Calculated properties

Calculations on TiNb4Sn (space group Cmmm) with r2SCAN yield a convex hull distance ΔE_hull of 49 meV/atom, a cohesive energy of 5.76 eV/atom, a Fermi-level density of states of 0.68 per eV per atom, a bare electronic specific heat coefficient γ of 9.54 mJ/(mol K²), a crystallographic density Dx of 8.11 g/cm3 and an energy of formation including the spin-orbit interaction of -0.149 eV/atom.
Calculations on Sr2Rh4Sn3As (space group P-4m2) with r2SCAN yield a convex hull distance ΔE_hull of 51 meV/atom, a cohesive energy of 4.49 eV/atom, a Fermi-level density of states of 0.47 per eV per atom, a bare electronic specific heat coefficient γ of 11.2 mJ/(mol K²), a crystallographic density Dx of 7.88 g/cm3 and an energy of formation including the spin-orbit interaction of -0.684 eV/atom.
With r2SCAN, we obtain for Ca3Ag4Ga2 (space group C2/m) a convex hull distance ΔE_hull of 50 meV/atom, a cohesive energy of 2.95 eV/atom, a Fermi-level density of states of 0.44 per eV per atom, a bare electronic specific heat coefficient γ of 9.45 mJ/(mol K²) and a crystallographic density Dx of 5.63 g/cm3.
Calculations on Sr5CaZn4 (space group P4/mmm) with r2SCAN yield a convex hull distance ΔE_hull of 43 meV/atom, a cohesive energy of 1.83 eV/atom, a Fermi-level density of states of 0.77 per eV per atom, a bare electronic specific heat coefficient γ of 18.2 mJ/(mol K²) and a crystallographic density Dx of 3.71 g/cm3.
With r2SCAN, we obtain for ThNi2Sn2 (space group P4/nmm) a convex hull distance ΔE_hull of 0.0 meV/atom, a cohesive energy of 4.88 eV/atom, a Fermi-level density of states of 0.45 per eV per atom, a bare electronic specific heat coefficient γ of 5.30 mJ/(mol K²), a crystallographic density Dx of 9.90 g/cm3 and an energy of formation including the spin-orbit interaction of -0.529 eV/atom.
Calculations on SrLaMgIn (space group F-43m) with r2SCAN yield a convex hull distance ΔE_hull of 55 meV/atom, a cohesive energy of 2.82 eV/atom, a Fermi-level density of states of 0.55 per eV per atom, a bare electronic specific heat coefficient γ of 5.20 mJ/(mol K²) and a crystallographic density Dx of 4.66 g/cm3.
With r2SCAN, we obtain for ZrAuZnSn (space group Pmmm) a convex hull distance ΔE_hull of 23 meV/atom, a cohesive energy of 3.88 eV/atom, a Fermi-level density of states of 0.32 per eV per atom, a bare electronic specific heat coefficient γ of 3.04 mJ/(mol K²), a crystallographic density Dx of 10.35 g/cm3 and an energy of formation including the spin-orbit interaction of -0.428 eV/atom.
With r2SCAN, we obtain for GdCrOSe2 (space group C2/m) a convex hull distance ΔE_hull of 9 meV/atom, a cohesive energy of 5.16 eV/atom, a Fermi-level density of states of 0.05 per eV per atom, a bare electronic specific heat coefficient γ of 0.60 mJ/(mol K²) and a crystallographic density Dx of 7.11 g/cm3.
With r2SCAN, we obtain for Y2Rh5InGe2 (space group P4/mbm) a convex hull distance ΔE_hull of 6 meV/atom, a cohesive energy of 5.42 eV/atom, a Fermi-level density of states of 0.24 per eV per atom, a bare electronic specific heat coefficient γ of 5.6 mJ/(mol K²) and a crystallographic density Dx of 9.21 g/cm3.
Calculations on Rb2Ni3RhF12 (space group R-3m) with r2SCAN+U yield a convex hull distance ΔE_hull of 51 meV/atom, a Fermi-level density of states of 0.45 per eV per atom, a bare electronic specific heat coefficient γ of 19.1 mJ/(mol K²) and a crystallographic density Dx of 4.20 g/cm3.
With r2SCAN, we obtain for Sc2Pt2GeSi3 (space group Cm) a convex hull distance ΔE_hull of 124 meV/atom, a cohesive energy of 5.49 eV/atom, a Fermi-level density of states of 0.25 per eV per atom, a bare electronic specific heat coefficient γ of 4.72 mJ/(mol K²), a crystallographic density Dx of 8.09 g/cm3 and an energy of formation including the spin-orbit interaction of -0.822 eV/atom.
Calculations on Sc2CoNi (space group P4/mmm) with r2SCAN yield a convex hull distance ΔE_hull of 6 meV/atom, a cohesive energy of 4.75 eV/atom, a Fermi-level density of states of 0.40 per eV per atom, a bare electronic specific heat coefficient γ of 3.80 mJ/(mol K²) and a crystallographic density Dx of 5.50 g/cm3.